Calculations on IrPd2Zn5 [I4/mmm, tetragonal] with r²SCAN+D3(BJ) yield a cell volume (Z = 2) of 217.0 Å³.

With HISS, we obtain for LaAlSeS [Pm, monoclinic] a cell volume of 185.7 Å³ and a number of atoms in the cell of 8.

Calculations on CsAu2AsS4 [I222, orthorhombic] with r²SCAN+rVV10 yield a cell volume of 446.1 Å³ and a number of atoms in the cell of 16.

With HSE06, we obtain for HfTiZr4Ga4 [P4/m, tetragonal] a cell volume of 194.0 Å³, a number of formula units Z of 1 and a volume per atom of 19.40 Å³.

Calculations on Ga2Al2AsSb3 [P3m1, trigonal] with r²SCAN+SOC yield a cell volume (8 atoms) of 221.3 Å³ and a volume per atom of 27.66 Å³.

With MS1, we obtain for HgB4O7 [Cmcm] a cell volume of 405.5 Å³ and a number of atoms in the cell of 48.

With r²SCAN, we obtain for Ag2SiTeSe2 [Imm2, orthorhombic] a cell volume (Z = 2) of 320.9 Å³.

Calculations on ScBN2 [Aem2, orthorhombic] with rev-vdW-DF2 yield a cell volume of 154.8 Å³ and a number of atoms in the cell of 16.

Calculations on NF3 [R3c] with r²SCAN+rVV10 yield a cell volume (hexagonal axes) of 329.5 Å³ and a number of atoms in the cell of 24.

Calculations on InCuO [Cmme, orthorhombic] with SevenNet-l3i5 (machine-learned potential) (remark: doubtful: it relaxed to a cell whose proportions differ from the given one's by over 8%) yield a cell volume of 211.7 Å³ and a number of atoms in the cell of 12.

Calculations on DyY [Pm-3m] with LDA (remark: not the ground state) yield a cell volume of 58.42 Å³, a number of atoms in the cell of 2 and a volume per atom of 29.21 Å³.

With r²SCAN+rVV10, we obtain for La2SeCl2F2 [R-3m, rhombohedral] a cell volume (hexagonal axes) of 472.7 Å³ and a number of formula units Z of 3.